{"formula": "C20H20Cl4CuN14", "sg": "P-1", "xc": "hybrid DFT (HSE06)", "calculated VBM–CBM gap [eV]": 2.87}
{"formula": "BiMgNaS3", "sg": "P21/m, No. 11", "xc": "hybrid DFT (HSE06)", "calculated VBM–CBM gap [eV]": 2.42}